DFT results

[SCAN] Ge5Si (space group #164): volume of the conventional unit cell (Z = 2) = 267.1 Å³